Q: What does DFT-HSE06 give for Co₂O₁₆P₅ (P2/c, No. 13)?
A: The sizes of the largest moments within atomic spheres (O) is 0.27 μB and the sizes of the largest moments within atomic spheres (Co) is 0.12 μB.

Task: estimate the r2SCAN+U result for BaCoO₈Se₂ (R-3, No. 148) (remark: without LO-TO splitting).
Answer: highest zone-center phonon frequency 885 cm-1